First-principles data

MnNiSe2 (space group P-3m1) / PBE+SOC / magnetic moment: 3.07 μB/formula unit
KSrI3 (space group Cmcm) / r2SCAN+rVV10 / total spin moment per formula unit: 0.00 μB
IrTaO4 (space group P2/c) / r²SCAN / net magnetic moment: 0.00 μB per formula unit
Fe3Co8Be2Si3 (space group Pm-3m) / r²SCAN / total magnetization: 16.0 μB per formula unit
aluminium antimonate (AlSbO4) (space group I41md) / r²SCAN / total magnetization: 0.00 μB per formula unit
Pd7Ga3 (space group C2/m) / r²SCAN / net magnetic moment: 0.00 μB per formula unit
Rh2Co3 (space group R-3m) / MS-PBEl (remark: another spin order may be lower) / magnetic moment per formula unit: 7.23 μB
L12 MnNi3 (space group Pm-3m) / GGA-PBEsol / magnetic moment: 4.68 μB per formula unit
CdMnVO5 (space group Pbam) / r²SCAN / magnetic moment per formula unit: 0.00 μB
smithsonite (zinc(II) carbonate) / r²SCAN / magnetic moment per formula unit: 0.00 μB
YCu4Ga (space group Cmmm) / r²SCAN / magnetic moment per formula unit: 0.00 μB
NiMnFeSb2(PO4)6 (space group P1) / r2SCAN+U / total spin moment: 0.00 μB/formula unit
Fe2RuPd2Ni3 (space group Pmm2) / GGA-PBE (remark: another spin order may be lower) / net moment per formula unit: 9.35 μB
CaFeCoC2 (space group I-4m2) / r²SCAN / total magnetic moment: 0.00 μB/formula unit
NaAlTe2 (space group C2/c) / r²SCAN / net moment per formula unit: 0.00 μB
Hf2CrPt (space group P4/mmm) / OFR2 / magnetic moment per formula unit: 0.64 μB
Nb3Mn8Zn (space group Cm) / r²SCAN / net magnetic moment: 0.00 μB/formula unit
cupric chloride (CuCl2) (space group P-3m1) / PBEsol+D3(BJ) (remark: another spin order may be lower) / net moment per formula unit: 0.99 μB
Fe7Ir (space group P-6m2) / r²SCAN / magnetic moment: 20.41 μB per formula unit
KV3Ge2O9 (space group P63/mmc) / PBE+U (remark: other calculations of this phase find no net moment) / total magnetic moment: 6.0 μB/formula unit
CsK8Br (space group P3m1) / optB86b-vdW / magnetic moment: 0.00 μB per formula unit
TiV2O5 (space group Cmcm) / r2SCAN+U / net magnetic moment per f.u.: 0.00 μ_B
Mn2FeGa3 (space group P4/mmm) / r²SCAN / total spin moment: 0.00 μB/formula unit
Fe17Pt2 (space group Fmmm) / r²SCAN / net magnetic moment per f.u.: 46.51 μ_B
Cu2CdSiSe3S (space group Cm) / r2SCANh / total magnetization: 0.00 μB per formula unit
LiSc2Al3 (space group R-3m) / r²SCAN / net magnetic moment: 0.00 μB per formula unit
Eu2AsSe (space group P4/mmm) / r2SCAN+rVV10 / net moment: 13.07 μB/formula unit
Li2Mn(CO3)(SO4) (space group P21/m) / r2SCAN+U / magnetic moment per formula unit: 0.00 μB
L10 iron palladium / OFR2 / net magnetic moment per f.u.: 3.31 μ_B
Ni2CuIn6 (space group I4/mcm) / r²SCAN / total spin moment per formula unit: 0.00 μB
CoNi2In3 (space group Cmmm) / r²SCAN / magnetic moment per formula unit: 2.21 μB
TcNi (space group I41/amd) / r²SCAN / magnetic moment: 0.00 μB/formula unit